Simulation summary

Crystal	Symmetry	Theory	Width of the energy range where the principal components of Re ε differ in sign [eV]	Absorptive part ε_2 of the interband dielectric function averaged from 800 to 2500 nm
YNi₃Al₂ intermetallic	P6/mmm	r2SCAN meta-GGA	0.00	39